Calculated properties

Calculations on Fe2VGa [Fm-3m] (double counting: fixed, bands: r2scan, kelvin: 600) with r2SCAN+DMFT at 600 K with a fixed double counting yield a proportion of states on the magnetic ions at the poorer edge of the DMFT band gap, defined as 0 if the gap is absent or set by a broad band of 0.00 %. Calculations on LiMn2O4 [Imma] (double counting: following, bands: pbesol, kelvin: 600) with PBEsol+DMFT at 600 K yield a proportion of states on the magnetic ions at the poorer edge of the DMFT band gap, defined as 0 if the gap is absent or set by a broad band of 27 %. Calculations on TiFeAs [P-62m] with PBEsol+DMFT at 600 K with a fixed double counting yield a proportion of states on the magnetic ions at the poorer edge of the DMFT band gap, defined as 0 if the gap is absent or set by a broad band of 0.00 % and a DMFT average long-lived local moment per Fe atom of 1.16 μB. Calculations on Co2MnSn [F-43m] (double counting: fixed, bands: pbesol, kelvin: 600) with PBEsol+DMFT at 600 K with a fixed double counting yield a proportion of states on the magnetic ions at the poorer edge of the DMFT band gap, defined as 0 if the gap is absent or set by a broad band of 0.00 % and a DMFT average long-lived local moment per Mn atom of 3.19 μB. Calculations on Y2MgCo5Ni4 [R3m] (u: 5.9, double counting: fixed, bands: pbesol, kelvin: 600) with PBEsol+DMFT at 600 K with U = 5.9 eV and a fixed double counting yield a proportion of states on the magnetic ions at the poorer edge of the DMFT band gap, defined as 0 if the gap is absent or set by a broad band of 0.00 %. With PBEsol+DMFT at 600 K, we obtain for TaTc3O12 [Im-3m] a proportion of states on the magnetic ions at the poorer edge of the DMFT band gap, defined as 0 if the gap is absent or set by a broad band of 0.00 %. Calculations on NiIr7 [Fm-3m] with PBEsol+DMFT at 600 K with a fixed double counting yield a proportion of states on the magnetic ions at the poorer edge of the DMFT band gap, defined as 0 if the gap is absent or set by a broad band of 0.00 %. Calculations on Nb4V3Mn11 [P4/mmm] with r2SCAN+DMFT at 600 K with a fixed double counting yield a proportion of states on the magnetic ions at the poorer edge of the DMFT band gap, defined as 0 if the gap is absent or set by a broad band of 0.00 %. With r2SCAN+DMFT at 600 K with J = 0.35 eV and a fixed double counting, we obtain for TiCrGe [P-62m] (j: 0.35, double counting: fixed, bands: r2scan, kelvin: 600) a proportion of states on the magnetic ions at the poorer edge of the DMFT band gap, defined as 0 if the gap is absent or set by a broad band of 0.00 %. Calculations on HfCoGe [Pnma] with PBEsol+DMFT at 600 K with a fixed double counting yield a proportion of states on the magnetic ions at the poorer edge of the DMFT band gap, defined as 0 if the gap is absent or set by a broad band of 0.00 % and a DMFT average long-lived local moment per Co atom of 0.28 μB. Calculations on VCo [I41/amd] (double counting: fixed, bands: r2scan, kelvin: 600) with r2SCAN+DMFT at 600 K with a fixed double counting yield a proportion of states on the magnetic ions at the poorer edge of the DMFT band gap, defined as 0 if the gap is absent or set by a broad band of 0.00 %. With PBEsol+DMFT at 600 K, we obtain for Na2Ti4O9 [C2/m] a proportion of states on the magnetic ions at the poorer edge of the DMFT band gap, defined as 0 if the gap is absent or set by a broad band of 0.00 %. Calculations on Ni2Pd5Cu4Au [P4/mmm] (double counting: fixed, bands: r2scan, kelvin: 600) with r2SCAN+DMFT at 600 K with a fixed double counting yield a proportion of states on the magnetic ions at the poorer edge of the DMFT band gap, defined as 0 if the gap is absent or set by a broad band of 0.00 %. Calculations on Ta2VC2 [R-3m] with r2SCAN+DMFT at 600 K with a fixed double counting yield a proportion of states on the magnetic ions at the poorer edge of the DMFT band gap, defined as 0 if the gap is absent or set by a broad band of 0.00 %. With r2SCAN+DMFT at 600 K with a fixed double counting, we obtain for LiNbFe2P2 [Pmma] (double counting: fixed, bands: r2scan, kelvin: 600) a proportion of states on the magnetic ions at the poorer edge of the DMFT band gap, defined as 0 if the gap is absent or set by a broad band of 0.00 %. Calculations on Mn3Co4Ge [I4/mmm] with r2SCAN+DMFT at 600 K with a fixed double counting yield a proportion of states on the magnetic ions at the poorer edge of the DMFT band gap, defined as 0 if the gap is absent or set by a broad band of 0.00 % and a DMFT average long-lived local moment per Mn atom of 3.27 μB. Calculations on Fe5Si2B [I4/mcm] with PBEsol+DMFT at 600 K with a fixed double counting yield a proportion of states on the magnetic ions at the poorer edge of the DMFT band gap, defined as 0 if the gap is absent or set by a broad band of 0.00 % and a DMFT average long-lived local moment per Fe atom of 0.86 μB. With PBEsol+DMFT at 600 K with U = 3.5 eV and J = 0.49 eV, we obtain for ZrMo3N4 [Pm-3m] (u: 3.5, j: 0.49, double counting: following, bands: pbesol, kelvin: 600) a proportion of states on the magnetic ions at the poorer edge of the DMFT band gap, defined as 0 if the gap is absent or set by a broad band of 0.00 %. Calculations on CrTaMo4Te6 [Pm] (double counting: fixed, bands: r2scan, kelvin: 600) with r2SCAN+DMFT at 600 K with a fixed double counting yield a proportion of states on the magnetic ions at the poorer edge of the DMFT band gap, defined as 0 if the gap is absent or set by a broad band of 0.00 %. Calculations on Ti6Mn9Ga2Si [P-3m1] (double counting: fixed, bands: r2scan, kelvin: 600) with r2SCAN+DMFT at 600 K with a fixed double counting yield a proportion of states on the magnetic ions at the poorer edge of the DMFT band gap, defined as 0 if the gap is absent or set by a broad band of 0.00 %. With PBEsol+DMFT at 600 K with J = 0.31 eV, we obtain for layered perovskite Sr2RuO4 [I4/mmm] (j: 0.31, double counting: following, bands: pbesol, kelvin: 600) a proportion of states on the magnetic ions at the poorer edge of the DMFT band gap, defined as 0 if the gap is absent or set by a broad band of 0.00 %. Calculations on YCr2Si2 [I4/mmm] (double counting: fixed, bands: pbesol, kelvin: 600) with PBEsol+DMFT at 600 K with a fixed double counting yield a proportion of states on the magnetic ions at the poorer edge of the DMFT band gap, defined as 0 if the gap is absent or set by a broad band of 0.00 %. With r2SCAN+DMFT at 600 K with J = 0.9 eV and a fixed double counting, we obtain for 1T-VSe2 (j: 0.9, double counting: fixed, bands: r2scan, kelvin: 600) a proportion of states on the magnetic ions at the poorer edge of the DMFT band gap, defined as 0 if the gap is absent or set by a broad band of 0.00 %. Calculations on MnIrSi [Pnma] with r2SCAN+DMFT at 600 K with a fixed double counting yield a proportion of states on the magnetic ions at the poorer edge of the DMFT band gap, defined as 0 if the gap is absent or set by a broad band of 0.00 % and a DMFT average long-lived local moment per Mn atom of 3.27 μB.